V3MnO8 (No. 8); r²SCAN; a 11.78 Å; cell parameter along the b axis 3.707 Å; cell length c 6.499 Å; calculated density 4.097 g/cc; avg. NN distance rNN 1.780 Å; angle between the a and c axes of the conventional cell 106.4 deg
Y3AuN (No. 63); r²SCAN; first-neighbor distance r(Y–N) 2.45 Å; first-neighbor distance r(Y–Au) 3.00 Å
MgVBO4 (No. 63); r²SCAN+U; theoretical band gap 1.71 eV
Li2SnGeO4 (No. 8); SevenNet-0 (machine-learned potential); lowest zone-center optical phonon frequency (negative if imaginary) 116.6 cm^-1
ScZrCu3 (C2/m); r²SCAN; formation energy from the elements -0.12 eV atom⁻¹
MgSn(PO4)2 (C2/m), at 600 K; r²SCAN; frequency at which the normalised accumulated lattice thermal conductivity for 100 nm crystallites reaches 50% 101 cm^-1; frequency at which the normalised accumulated lattice thermal conductivity for 100 nm crystallites reaches 90% 302 cm^-1
Pd2Pt8Zn (C2/m); r²SCAN; abs(CQ) for Zn 3.23 MHz; position of the highest-frequency peak in the zinc NQR spectrum 0.970 MHz
CaZn2Br6·6H2O (C2/m); r²SCAN+rVV10; volume 15.6 Å³/atom
TeSe2 (No. 1); r²SCAN+rVV10 shifted to the HSE06 gap; refractive index at 589 nm nearly normal to the ab plane 3.95; n(589 nm) at 17° from the a axis 4.31; refractive index at 589 nm in a direction 16° from the b axis 5.37
LuMnSi (No. 62); r²SCAN; incompressibility 92 GPa
RbSb2S4 (No. 2); r²SCAN+rVV10; average Bader volume of Rb 27.5 Å^3; average Bader volume of Sb 22.9 Å^3; average Bader volume of S 28.8 Å^3
V3Ir2Pt3 (Immm); r²SCAN; occupation n_3d per V atom 3.8; occupied V 3d band center relative to the Fermi level -2.22 eV; occupation n_5d per Ir atom 7.9; occupied Ir 5d band center relative to the Fermi level -3.72 eV; occupation n_5d per Pt atom 8.9; occupied Pt 5d band center relative to the Fermi level -4.25 eV
Zr3S (No. 86); r²SCAN; volume 19.3 Å³/atom
Al21.5Ge11.7Y4.5O62.3 glass; r²SCAN (remark: a learned potential made the glass); static dielectric constant ε0 9.131
La3ZnGa (Cmcm); r²SCAN; net spin moment 0.23 μ_B/atom
KAgCl4 (C2/c); r²SCAN+rVV10; occupation n_3p per K atom 6.0; occupied K 3p band center relative to the valence band maximum -11.19 eV; occupation n_4d per Ag atom 9.3; occupied Ag 4d band center relative to the valence band maximum -3.87 eV; occupation n_3p per Cl atom 5.5; occupied Cl 3p band center relative to the valence band maximum -1.34 eV
TaIrRuAl (No. 160); r²SCAN; DOS within ~0.4 eV of EF 0.892 states/eV per atom; highest zone-center phonon frequency of the computed cell 304.6 cm^-1
Cu3TaTe3Se (No. 160), temperature: 300; Boltzmann equation in r²SCAN; Tr(κL)/3 at 300 K from DFT (r2SCAN) and the Boltzmann transport equation 4.21 W/(m K); lowest principal lattice thermal conductivity at 300 K from the phonon Boltzmann equation with r2SCAN force constants 4.20 W/(m K); lattice thermal conductivity anisotropy ratio κ_max/κ_min at 300 K (BTE, r2SCAN) 1.01; mean ratio of phonon line width to phonon frequency at 300 K (DFT-BTE, r2SCAN) 1.49 %; r2SCAN BTE coherent share of κ_lat at 300 K 1.16 %
TlAcI (No. 164); r²SCAN+rVV10; formation energy from the elements -1.11 eV atom⁻¹
β-selenium(IV) oxide; r²SCAN+rVV10 and r²SCAN; most intense Raman peak 885 cm^-1; percentage share of the strongest Raman line in the spectrum's area 20; scattering efficiency of the strongest Raman line 530 ×10⁻⁹ per cm per sr; total Raman scattering efficiency 2600 ×10⁻⁹ per cm per sr; mean ε∞ 3.98
WNi4 (No. 87), uniaxially strained by +1.2% along [110]; r²SCAN; lowest zone-center optical phonon frequency (negative if imaginary) 178.7 cm^-1
BaSiSe3 (No. 12); r²SCAN+rVV10; volume 28.3 Å³/atom
Cu2CdSiTe2S2 (Fmm2), Tb on Cd's site, in the growth that favours it most; r²SCAN with HSE06 band edges; formation energy with the Fermi level at midgap 1.04 eV
CaLa6In5 (No. 71); r²SCAN; ħω_p 1.95 eV; rms Fermi velocity ⟨v_F²⟩^(1/2) 2.45 ×10⁵ m/s; ρ·λ 34.6 ×10⁻¹⁶ Ω m²; ħω_p,min 1.75 eV; ħω_p (max) 2.04 eV; figure of merit ρλ along the optimal transport axis 30.3 ×10⁻¹⁶ Ω m²